Computed values

TiRh3 in Pm-3m was studied in LDA, where its cell volume V equals 53.72 Å³ and its number of formula units Z equals 1.
cubic perovskite CsCaBr3 in Pm-3m was studied in MACE-MPA-0 (machine-learned potential), where its cell volume V equals 192.3 Å³ and its number of formula units Z equals 1.
Fe$_{3}$WSr$_{4}$O$_{12}$ in P4/mmm, No. 123 was studied in GGA-PBEsol, where its cell volume V (Z = 1) equals 233.0 Å³.
Ga$_{2}$AlBSb$_{3}$As in Pm, No. 6 was studied in GGA-PBEsol, where its cell volume V (Z = 1) equals 193.5 Å³ and its volume per atom equals 24.18 Å³.